DFT results

We ran DFT-r2SCAN on orthorhombic ScTa$_{2}$S$_{4}$ (#44) and found that its cohesive energy with spin-orbit coupling is 5.87 eV/atom. When Ca2MgIrO6 (C2/m) is calculated with DFT-r2SCAN, the cohesive energy with spin-orbit coupling is 5.24 eV/atom.